First-principles data

| Crystal | Space group | Method | Remark | Magnetic moment [μB/formula unit] |
|---|---|---|---|---|
| NaCrWS4 | P2/m | DFT (r2SCAN) | another spin order may be lower | 1.55 |
| HfCo3B | Pm-3m, no. 221 | DFT (r2SCAN) | - | 0.00 |
| full-Heusler MnNi2Ge | - | DFT-PBE | - | 3.94 |
| Mo5N4 | Pmm2, no. 25 | DFT (r2SCAN) | - | 0.00 |
| Ru2InGa3 | C2, no. 5 | DFT (r2SCAN) | - | 0.00 |
| Tl2MnCr2Se6 | C2/m, no. 12 | DFT (r2SCAN) | - | 9.0 |
| AgMnTe2 | I-42d, no. 122 | DFT (r2SCAN) | - | 4.0 |
| LaAlSi2 | P-3m1, no. 164 | DFT (r2SCAN) | - | 0.00 |
| FeNiC2O6 | R-3, no. 148 | DFT-PBE | not the ground state | 6.0 |
| AcNiF7 | P2_1, no. 4 | DFT (r2SCAN) | - | 0.00 |
| 4H-SrMnO3 | - | LAK | not the ground state | 3.01 |
| ScInTe3 | Pnma | r2SCAN+rVV10 | - | 0.00 |